{"compound": "Al4InLa2Zn3", "space_group": "#115", "method": "r2SCAN", "absorption of a small sphere in water (400 to 700 nm) [μm²/μm³]": 11, "absorption of a small sphere in water (700 to 1350 nm) [μm²/μm³]": 4.1}
{"compound": "Ge7Si", "space_group": "#115", "system": "uniaxial [110] strain of -3%", "method": "PBEsol", "energy relative to the unstrained cell [meV/atom]": 5.930, "uniaxial stress, positive in tension [GPa]": -2.626}
{"compound": "Ni12Sc", "space_group": "#139", "method": "r2SCAN with spin–orbit coupling", "spin magnetisation [T]": 0.55}
{"compound": "GaIn3Yb2", "space_group": "#156", "method": "r2SCAN", "mean Bader basin volume (Yb) [Å³]": 18.4, "mean Bader basin volume (In) [Å³]": 28.8, "mean Bader basin volume (Ga) [Å³]": 25.2}
{"compound": "BaO13Ti6", "space_group": "#2", "system": "hole carriers", "method": "HSE06 with spin–orbit coupling", "highest power factor over relaxation time (300 K) [×10¹⁰ W/(m K² s)]": 5.3, "highest power factor over relaxation time (600 K) [×10¹⁰ W/(m K² s)]": 9.3, "highest power factor over relaxation time (900 K) [×10¹⁰ W/(m K² s)]": 11}
{"compound": "Hg3MgS5Zn", "space_group": "#160", "method": "PBEsol", "hole mass (harmonic mean over directions) [m_e]": 0.160}
{"compound": "IrMg2Zr", "space_group": "#216", "method": "r2SCAN", "nearest neighbours (Mg–Ir) [Å]": 2.85, "nearest neighbours (Mg–Zr) [Å]": 2.85}
{"compound": "YbP", "space_group": "Fm-3m", "observed": "C44 = 62 GPa (NaCl structure, single crystal, Brillouin scattering)", "method": "LDA", "elastic constant C33 [GPa]": 209, "elastic constant C44 [GPa]": 27.6, "elastic constant C66 [GPa]": 27.6}